Computed values

compound, symmetry, theory, mean field temperature without 4f moments [K], Curie Weiss temperature without 4f moments [K], magnon bandwidth [meV], fastest magnon speed [km/s], slowest magnon speed [km/s]
Nd2Cu(SO4)2(TeO3)2, P-1, r2SCAN+U, 7.3, -7.3, 3.8, 3.0, 0.12